With DFT-r2SCAN, we obtain for Sc2HfRu2 in Cmmm a real part of the relative permittivity at 633 nm of 0.85 and an optical dielectric constant (imaginary part, 633 nm) of 24.
With revTPSS, we obtain for BeAs2 in C2/c (external pressure of 8 GPa) (remark: doubtful) a me* of 0.36 mₑ.
Calculations on Ti8C2N in C2/m with DFT-r2SCAN yield an ε2 at 3 eV excluding the intraband (Drude) term of 13 and an ε2 at 5 eV excluding the intraband (Drude) term of 7.6.
Calculations on Br-site Se (Se_{Br}) in Ba2(BO3)Br in P-3m1 with r2SCAN with HSE06 band edges (remark: further charges may be stable) yield a full width at half maximum of the emission band at 300 K for electron capture at charge 0 of 0.48 eV.